DFT results

When Cu8Ga in I4/mmm, #139 is calculated with DFT-r2SCAN, the unit cell volume (18 atoms) is 211.6 Å³. We ran PET-OMat-S (machine-learned potential) on NaAlSbH in P63mc, #186 and found that its unit cell volume (Z = 2) is 182.6 Å³. We ran rev-vdW-DF2 on PtGeI6 in R3, #146 and found that its unit cell volume (hexagonal axes) is 848.2 Å³ and its number of formula units Z is 3. We ran r2SCAN+U on natrochalcite-type NaNi2H3S2O10 and found that its unit cell volume (Z = 2) is 352.4 Å³. We ran DFT-PBE on Hf3Si2 in P4/mbm and found that its unit cell volume (10 atoms) is 181.4 Å³. When LiCaAs in Pnma is calculated with DFT-r2SCAN, the unit cell volume (12 atoms) is 245.6 Å³ and the volume per atom is 20.47 Å³. When Be3TiN3 in P-6m2, #187 is calculated with r2SCAN+rVV10, the unit cell volume is 52.92 Å³ and the number of formula units Z is 1. We ran DFT-r2SCAN on BeAl2CSe2 in I-4m2, #119 and found that its unit cell volume (Z = 2) is 199.7 Å³. When Y2PtZn in P4/mmm is calculated with DFT-PBEsol, the unit cell volume is 84.82 Å³ and the number of atoms in the cell is 4. We ran DFT-PBEsol on Sc2SnS4 in C2/m, #12 and found that its unit cell volume is 318.8 Å³ and its number of formula units Z is 2. When Ba9B60O20 in C2, #5 is calculated with DFT-r2SCAN, the unit cell volume (178 atoms) is 1768 Å³ and the volume per atom is 9.930 Å³. When Sn in R-3, #148 is calculated with DFT-PBE, the unit cell volume (hexagonal axes, 24 atoms) is 771.3 Å³. When NaAlTe2 in I-42d, #122 is calculated with HSEsol, the unit cell volume is 528.2 Å³ and the number of atoms in the cell is 16. We ran DFT (LDA) on CuAl2AsTe2 in I-4m2, #119 and found that its unit cell volume (12 atoms) is 300.7 Å³. We ran r2SCAN+rVV10 on Hf5MnTe2 in I4/mcm and found that its unit cell volume (32 atoms) is 651.8 Å³. We ran DFT-PBE on CrMnO3 in R-3, #148 and found that its unit cell volume (hexagonal axes, Z = 6) is 297.6 Å³. We ran SevenNet-l3i5 (machine-learned potential) on Mg2AuAg in Fm-3m, #225 and found that its unit cell volume is 290.4 Å³ and its number of atoms in the cell is 16. We ran r2SCAN+rVV10 on Rb2PbPaSe4 in P2/m, #10 and found that its unit cell volume is 258.5 Å³ and its number of formula units Z is 1. We ran PET-OMAD-S (machine-learned potential) on CdInPS in R3m and found that its unit cell volume (hexagonal axes, 12 atoms) is 301.5 Å³. When VCo in Pm-3m, #221 is calculated with MS-B86bl, the unit cell volume is 24.13 Å³ and the number of formula units Z is 1. We ran DFT-r2SCAN on KMnCrSe2 in P42/mmc, #131 and found that its unit cell volume is 238.1 Å³ and its number of atoms in the cell is 10. When NdZnPO in R-3m is calculated with DFT-r2SCAN, the unit cell volume (hexagonal axes) is 427.0 Å³, the number of formula units Z is 6 and the volume per atom is 17.79 Å³. When Ag2AlGaSe4 in I-4, #82 is calculated with DFT-r2SCAN, the unit cell volume is 395.3 Å³ and the number of formula units Z is 2. When BaNbO3 in P23 is calculated with DFT-r2SCAN, the unit cell volume is 916.2 Å³ and the number of atoms in the cell is 60. When NiAs-type AlAs in P63/mmc, #194 is calculated with DFT (LDA), the unit cell volume (4 atoms) is 70.68 Å³. When Pd3Sn2S2 in R-3m, #166 is calculated with DFT (LDA), the unit cell volume (hexagonal axes) is 385.8 Å³ and the number of formula units Z is 3. When VTaC2 in R-3m, #166 is calculated with DFT-HSE06, the unit cell volume (hexagonal axes) is 118.8 Å³ and the number of formula units Z is 3. We ran DFT (LDA) on Ca2OsO4 in Cmce, #64 (remark: doubtful) and found that its unit cell volume is 337.0 Å³ and its number of formula units Z is 4. When Li2TaNbO6 in R3, #146 is calculated with DFT-PBE, the unit cell volume (hexagonal axes) is 326.2 Å³ and the number of formula units Z is 3. When Dy2CBr2 in P-3m1, #164 is calculated with DFT-PBE, the unit cell volume (Z = 1) is 132.5 Å³ and the volume per atom is 26.50 Å³. We ran r2SCAN+rVV10 on V(SO4)F3 in Pbcn, #60 and found that its unit cell volume (Z = 4) is 513.4 Å³. We ran MACE-MPA-0 (machine-learned potential) on SnPbGe6Se6Te2 in Pm, #6 and found that its unit cell volume (16 atoms) is 417.9 Å³ and its volume per atom is 26.12 Å³.